Calculated properties

With GGA-PBEsol, we obtain for the Ta$_2$VO$_6$(010) surface (C2/m) (5.6 Å slab) (remark: doubtful: two programs disagree under PBEsol) a net spin moment of 0.3 μB per atom.

With r2SCAN meta-GGA, we obtain for Ca$_6$Ag$_5$Ge (Cmmm) a Bader partial charge averaged over Ca sites of 1.34 e, a Bader partial charge averaged over Ag sites of -1.23 e and a Bader partial charge averaged over Ge sites of -1.90 e.

With HSE06 hybrid DFT, we obtain for WSnS$_2$Se$_2$ (P$\bar{3}$m1) a density of states within about 0.2 eV of the Fermi energy of 0.210 states/eV per atom.

With r2SCAN meta-GGA, we obtain for diiron silicide (Fe$_2$Si) (P$\bar{3}$m1) a volumetric mass density of 7.33 g/cc, a decomposition energy ΔE$_d$ (compound minus competing phases) of 28 meV atom⁻¹, a cohesive energy per atom of 4.87 eV/atom and a DOS at the Fermi level of 0.27 per eV per atom. Measurements on Fe2Si (phase not stated) find a density of 7 g/cm³.

Calculations on TlUWO$_6$ (Imma) with HSE06 hybrid DFT yield a largest absolute integrated magnetization in any U atomic sphere of 0.89 μ_B.

With r2SCAN meta-GGA, we obtain for BaZn$_2$O$_3$ (Cmc2$_1$) an electronic contribution to the dielectric constant of 3.98, a lowest zone-centre optical mode frequency of 63 1/cm and a highest zone-centre vibrational frequency including the LO shift of 584 1/cm.

With r2SCAN meta-GGA, we obtain for a-Co-Ta-Hf (20 at.% Ta and 9 at.% Hf, balance Co) (remark: a learned potential made the glass) a harmonic heat capacity at 100 K of 0.164 J/g·K, a harmonic heat capacity at 150 K of 0.208 J/g·K, a harmonic heat capacity at 200 K of 0.230 J/g·K, a harmonic heat capacity at 250 K of 0.241 J/g·K, a harmonic heat capacity at 300 K of 0.248 J/g·K and a harmonic heat capacity at 400 K of 0.255 J/g·K.

With r2SCAN+U+rVV10 shifted to the HSE06 gap, we obtain for MnPa6Cl15 (Fmm2) a real part of the refractive index for E ∥ a at 589 nm of 2.28, a refractive index along the b axis at 589 nm of 2.20 and a refractive index for 589 nm light polarised parallel to the c-axis of 2.20.

With HSE06 hybrid DFT, we obtain for MgCd$_6$S$_7$ (R3m) ((0001)-plane biaxial strain: +1.5%) a calculated lowest direct bandgap of 2.303 eV, a strain-induced change in total energy of 2.956 meV atom⁻¹ and an average in-plane normal stress (+ tensile, − compressive) of 1.453 GPa.

Calculations on holes in YPtSb (F-43m) with r2SCAN with spin–orbit coupling (remark: The undoped crystal's own electrons and holes change the coefficient by 10 μV/K or more up to 10¹⁸ per cm³ at 600 K and up to 10¹⁹ at 900 K, and the second set's often at heavier doping and lower temperature too. Those values hang on the gap, and on giving electrons and holes the same relaxation time. HSE06 gives these bands a gap of 0.58 eV) yield a (S²σ/τ)_max at T = 300 K of 3.6 ×10¹⁰ W/(m K² s), a (S²σ/τ)_max at T = 600 K of 11 ×10¹⁰ W/(m K² s) and a (S²σ/τ)_max at T = 900 K of 23 ×10¹⁰ W/(m K² s).

Calculations on the Sn 3d XPS peak of A-site-ordered perovskite SrCu$_3$Sn$_4$O$_{12}$ (reference: white tin, in space group 141) with r2SCAN meta-GGA yield a core-level binding energy referenced to the VBM of 485.04 eV, a ΔBE of 0.14 eV, a core-level shift excluding final-state screening of -1.45 eV and a BE shift due to core-hole screening of 1.59 eV.

Calculations on TaAlB (Cmcm) with r2SCAN meta-GGA yield a calculated bandgap of 0.0 eV.